Computed values

We ran r2SCAN on YPt2O4 (I41/a) (partner: sapphire(0001)) and found that its work of adhesion on sapphire(0001) (r2SCAN) is 1.81 J/m² and its r2SCAN adhesion-to-cohesion ratio on (0001) sapphire is 0.51.